Computed values

Ga3PtNi2 in P6/mmm / r2SCAN / cell volume: 271.4 Å³ / number of formula units Z: 3